Computed values

Q: What does DFT (r2SCAN) give for Ac1 Ag2 (space group P6/mmm)?
A: The Drude plasma energy ħΩ_p is 5.11 eV, the rms electron group velocity at EF is 7.19 ×10⁵ m/s, the ρ0 × λ is 14.0 ×10⁻¹⁶ Ω m², the ωp,min is 3.95 eV, the highest plasma frequency ωp in any direction is 5.61 eV and the resistivity scaling figure of merit ρλ for the best axis is 11.9 ×10⁻¹⁶ Ω m².

Q: What does r2SCAN+U give for Fe1 O6 Sc1 Sr3 (space group R-3c)?
A: The hole eff. mass (c direction) is 25 mₑ.

Task: estimate the DFT (r2SCAN) result for Pt2 Sc1 Y2 (space group R-3).
Answer: G-modulus 19 GPa and Young's modulus of elasticity 53 GPa

Q: What does r2SCAN+rVV10 give for α-strontium bromide?
A: The vibrational free energy at 50 K is 17 meV atom⁻¹, the vibrational free energy at 100 K is 9 meV atom⁻¹, the vibrational free energy at 200 K is -21 meV atom⁻¹, the vibrational free energy at 298 K is -63 meV atom⁻¹, the vibrational free energy at 600 K is -236 meV atom⁻¹ and the vibrational free energy at 1000 K is -526 meV atom⁻¹.

Q: What does HSE06+SOC give for electrons in 3R-copper indium oxide?
A: The (PF/τ)_max (300 K) is 2.8 ×10¹⁰ W/(m K² s), the (PF/τ)_max (600 K) is 8.0 ×10¹⁰ W/(m K² s) and the (PF/τ)_max (900 K) is 14 ×10¹⁰ W/(m K² s).

Q: What does DFT (r2SCAN) give for CoSc7Cl12 (space group R-3)?
A: The bulk modulus is 29 GPa.

Task: estimate the DFT (PBEsol) result for Ga1 Mn1 Nb1 (space group I4mm).
Answer: calculated density 8.572 g/cc, mean nearest-neighbor separation 2.566 Å, unit cell dimension a 3.065 Å, cell parameter along the c axis 8.975 Å and average Nb-site bond length (14 nearest neighbors) 2.821 Å

Task: estimate the DFT (r2SCAN) result for rutile (titania) (applied [110]–[001] shear of +5.4%).
Answer: mean nearest-neighbor separation 1.935 Å, shortest O–neighbor distance in the first coordination shell 1.921 Å and maximum first-shell O–neighbour separation r_max 1.982 Å

Q: What does r2SCAN+rVV10 give for C17H10F5FeNO (space group P21)?
A: The principal component of the electric field gradient at the oxygen site is 15.0 ×10²¹ V/m², the EFG asymmetry parameter η at the O site is 0.79, the magnitude of the O quadrupole coupling constant is 9.30 MHz and the O NQR frequency ν_NQR (highest line) is 2.54 MHz.

Q: What does hybrid DFT (HSE06) give for Be13 Li1 Lu1 Pt3 (space group P3m1)?
A: The calculated Eg^dir is 0.93 eV.

Q: What does DFT (r2SCAN) give for scandium disilicate (Sc2Si2O7) (space group P21/c)?
A: The minimum optical phonon frequency ω_min at the Γ point (imaginary modes negative) is 97.28 cm⁻¹, the direction-averaged optical dielectric constant is 3.368 and the long-wavelength index of refraction (isotropic average) is 1.835.
When Sc2Si2O7 (thortveitite, C2/m) is measured, the refractive index is 1.793 (single crystal, at 589 nm, middle principal value).

Task: estimate the DFT (r2SCAN) result for Ga2Al2As2O9 (space group Pbam).
Answer: rms displacement of As along the a axis at 298 K 0.065 Å, RMS atomic displacement (As, b axis, 298 K) 0.064 Å, rms vibrational amplitude of arsenic in the c direction at 298 K 0.067 Å, rms displacement of O along the a axis at 298 K 0.087 Å, RMS atomic displacement (O, b axis, 298 K) 0.085 Å and rms vibrational amplitude of oxygen in the c direction at 298 K 0.089 Å

Q: What does DFT (r2SCAN) give for Pd2 Rh1 Sn2 (space group Cmc21)?
A: The real part of the dielectric function at 633 nm is -0.20 and the imaginary part of the dielectric function at 633 nm is 20.

Q: What does rev-vdW-DF2 give for 1T-niobium diselenide?
A: The near-Fermi-level density of states (DOS, window half-width ≈ 0.4 eV) is 0.534 states/eV per atom.

Q: What does r2SCAN with HSE06's shift give for glassy La0.84Al0.16O1.5 (remark: a learned potential made the glass)?
A: The calculated Tauc-plot optical bandgap is 4.968 eV and the n(633 nm) is 2.030.

Task: estimate the r2SCAN+rVV10 result for Ca2 Cu3 (space group P-3m1).
Answer: cell volume per atom 23.3 Å³ per atom

Q: What does r2SCAN+DMFT at 600 K with a fixed double counting give for Mn11 Nb4 V3 (space group P-3m1)?
A: The spectral weight on magnetic ions normalised to the total at the poorer edge of the DMFT energy gap, assigned 0 if there is no gap or a broad band sets it is 0.00 %.

Task: estimate the r2SCAN with HSE06 band edges result for Mg_{Na} in Cs1 Na1 O3 Ti1 (space group Cmcm) (remark: further charges may be stable).
Answer: emission bandwidth at 300 K for hole capture by a center of charge 0 0.66 eV

Task: estimate the DFT (r2SCAN) result for Al3 Sc1 Y2 (space group P4/mmm).
Answer: cell volume per atom 22.0 Å³ per atom

Task: estimate the r2SCAN+U result for O3 Rh1 Tb1 (space group Pnma).
Answer: G-modulus 78 GPa and Young's modulus of elasticity 208 GPa

Q: What does r2SCAN+rVV10 give for K3TlCe2S6 (space group C2/m)?
A: The effective electron mass in the b direction is 14 mₑ.

Task: estimate the DFT (r2SCAN) result for AuIn8Sn2 (space group C2/m).
Answer: colour parameter L* 93, CIE 1976 a* coordinate 0.00, CIE 1976 b* coordinate -1 and chroma in the CIE L*a*b* colour space 1

Task: estimate the r2SCAN+rVV10 result for a sheet of Be1 Cl6 Sb1 Tl1 (space group P3) (N = 2 layers).
Answer: mean nearest-neighbor separation 2.257 Å, vertical height h between the lowest and highest atoms 11.29 Å and average spacing between adjacent layers 6.743 Å

Q: What does r2SCAN with HSE06 band edges give for Sr on Y's site in SrY2O4 (space group Fd-3m) (remark: further charges may be stable)?
A: The zero-phonon line energy E_ZPL for capture of an electron by the defect with charge 0 is 4.37 eV, the dFC (electron capture, initial charge state 0) is 0.90 eV, the average phonon energy ⟨ħω⟩ for electron trapping at a defect of charge 0 is 44 meV, the lower bound on the electron–phonon coupling strength (Huang–Rhys S) for electron capture at defect charge 0 is 20.3, the classical CC-diagram barrier to nonradiative electron trapping by a defect of charge 0 is 3.35 eV and the PL band maximum ħω_max for radiative capture of a CBM electron in charge state 0 is 3.47 eV.